DFT results

| formula | space group | theory | hole effective mass in the Fröhlich model [m0] | electron Fröhlich mass [m0] |
|---|---|---|---|---|
| Al$_2$GeSe | I-42d | r²SCAN | 0.67 | 0.45 |
| SrS$_3$ (strontium trisulfide) | P-42$_1$m | r²SCAN | 3.3 | 0.85 |
| ordered AgInTe$_{1.5}$S$_{0.5}$ | C2 | r²SCAN | 0.34 | 0.081 |
| BaN$_8$Si$_6$ | Imm2 | r²SCAN | 2.0 | 1.2 |